Task: estimate the DFT (PBEsol) result for simple cubic Bi (Pm-3m).
Answer: unit cell volume 33.70 Å³ and number of atoms in the cell 1

Q: What does DFT (r2SCAN) give for aragonite-type CEuO3?
A: The unit cell volume (20 atoms) is 255.8 Å³.

Q: What does r2SCAN+rVV10 give for Al2I8InRb (P-3)?
A: The unit cell volume (12 atoms) is 527.2 Å³.

Task: estimate the DFT-LDA result for GeHf2 (I4/mcm).
Answer: volume of the conventional unit cell (12 atoms) 219.2 Å³

Task: estimate the DFT (PBE) result for AlGa2InP4 (Pm).
Answer: volume of the conventional unit cell 177.2 Å³ and number of formula units Z 1

Task: estimate the DFT (r2SCAN) result for C4HfNb2Ta (Pmmm).
Answer: unit cell volume (8 atoms) 91.89 Å³

Q: What does optPBE-vdW give for GaRh3 (I4/mmm)?
A: The conventional cell volume is 113.9 Å³ and the number of atoms in the cell is 8.

Task: estimate the DFT (r2SCAN) result for Mo2N6ThY (Imm2).
Answer: conventional cell volume (Z = 2) 242.6 Å³

Q: What does DFT-LDA give for MnWB4 (Immm) (remark: doubtful)?
A: The cell volume is 96.48 Å³ and the number of atoms in the cell is 12.

Q: What does PET-MAD-S 1.6+D3(BJ) (machine-learned potential) give for B20 GeRu (P2_13)?
A: The volume of the unit cell is 113.4 Å³ and the number of formula units Z is 4.

Q: What does DFT (r2SCAN) give for InIrRhTi (I-4m2)?
A: The conventional cell volume is 124.7 Å³ and the number of atoms in the cell is 8.

Task: estimate the DFT-LDA result for AlO6Pb2Ta (P4/mmm).
Answer: unit cell volume 118.4 Å³ and number of formula units Z 1

Task: estimate the vdW-DF-cx result for Al3As2Se (P-3m1).
Answer: cell volume (Z = 1) 114.7 Å³

Task: estimate the DFT (PBEsol) result for CHfN2Zr2 (P3m1).
Answer: unit cell volume 71.82 Å³ and number of formula units Z 1

Task: estimate the rev-vdW-DF2 result for InO3Sb (R-3).
Answer: conventional cell volume (hexagonal axes, 30 atoms) 510.3 Å³ and volume per atom 17.01 Å³

Task: estimate the PET-OMAD-S (machine-learned potential) result for Ba2LaO6Ta (R-3).
Answer: unit cell volume (hexagonal axes) 483.9 Å³, number of atoms in the cell 30 and volume per atom 16.13 Å³

Task: estimate the HSE06+D3 result for C18GeSi17 (Cm).
Answer: conventional cell volume (72 atoms) 730.1 Å³ and volume per atom 10.14 Å³

Q: What does DFT (r2SCAN) give for Ba2BiIrO6 (C2/m)?
A: The unit-cell volume is 306.0 Å³ and the number of atoms in the cell is 20.

Q: What does DFT (r2SCAN) give for Al4B4O14PbSr (R-3)?
A: The unit cell volume (hexagonal axes) is 1012 Å³ and the number of formula units Z is 3.

Q: What does DFT (PBE) give for CoGePtSi (P2_1)?
A: The unit cell volume is 110.8 Å³ and the number of atoms in the cell is 8.

Q: What does DFT (PBEsol) give for Li3S4Ta (P-43m)?
A: The unit-cell volume is 218.3 Å³ and the number of atoms in the cell is 8.

Q: What does r2SCAN+rVV10 give for B2 RuSi?
A: The volume of the conventional unit cell is 24.60 Å³, the number of formula units Z is 1 and the volume per atom is 12.30 Å³.

Q: What does DFT (r2SCAN) give for ZnGa2GeAs4 (I-42m)?
A: The conventional cell volume is 362.2 Å³, the number of atoms in the cell is 16 and the volume per atom is 22.64 Å³.

Q: What does hybrid DFT (HSE06) give for B3KO9Zn4 (P2/c)?
A: The unit-cell volume (34 atoms) is 442.3 Å³ and the volume per atom is 13.01 Å³.

Task: estimate the DFT (PBEsol) result for NbNi (Pm-3m).
Answer: cell volume V 28.19 Å³ and number of atoms in the cell 2

Q: What does PET-OMat-S (machine-learned potential) give for AsNbSe8Tl6 (P-43m)?
A: The unit cell volume (Z = 1) is 520.6 Å³ and the volume per atom is 32.54 Å³.

Task: estimate the hybrid DFT (HSE06) result for Bi2Mg2O7 (C2/m).
Answer: unit cell volume 324.1 Å³, number of formula units Z 2 and volume per atom 14.73 Å³

Task: estimate the DFT (r2SCAN) result for Gd2MgTl (Fm-3m).
Answer: conventional cell volume (16 atoms) 440.2 Å³ and volume per atom 27.51 Å³

Q: What does DFT-LDA give for CaLaZn4 (F-43m)?
A: The volume of the conventional unit cell is 451.0 Å³, the number of atoms in the cell is 24 and the volume per atom is 18.79 Å³.

Q: What does PET-MAD-S 1.6 (machine-learned potential) give for CdTe2Zn (P-4m2)?
A: The unit cell volume is 126.8 Å³ and the number of formula units Z is 1.

Task: estimate the DFT (PBE) result for LuRbS2 (R-3m).
Answer: conventional cell volume (hexagonal axes, Z = 3) 318.9 Å³

Q: What does DFT (r2SCAN) give for Cu4SSeTe2 (P3m1)?
A: The unit-cell volume (8 atoms) is 171.9 Å³.